Simulation summary

compound  space group  theory  ΔHf [eV/atom]
Ca4Ag3Ga  Pmm2  r²SCAN  -0.34
HoCdRhO4  No. 74  r²SCAN  -2.04
chalcopyrite copper aluminum disulfide  No. 122  vdW-DF3-opt1  -0.95
FeIr2Cu  R-3m  r²SCAN  -0.03